compound  symmetry  case  method  remark  conductivity effective mass along a at room temperature [m0]  m*_cond (∥ c, 300 K) [m0]
3R-MoS2  R3m  electrons  PBEsol on HSE06 bands + spin-orbit coupling  The mobility isn't shown to be converged with the carriers' mesh of wavevectors; Its two meshes differ by a factor of 1.5 or more, so the mobility and what follows from it may be far off; The power factor isn't converged with the carriers' mesh of wavevectors  0.43  13